Calculated properties

hexagonal SiSn (space group P6₃mc)
functional: CHGNet 0.3.0 (machine-learned potential)
cell volume (4 atoms): 111.0 Å³

triclinic Al₃AsGa₃P₅ (space group P1)
functional: GFN1-xTB (tight binding)
conventional cell volume: 263.9 Å³
number of formula units Z: 1